First-principles data

orthorhombic ZrTi4N6 (Cmcm), P(i)
functional: r²SCAN
binding energy of one added P atom: -2.05 eV
volume that one added P atom takes up: 9.8 Å³
change of the cell's net moment with one P atom added: 0.00 μB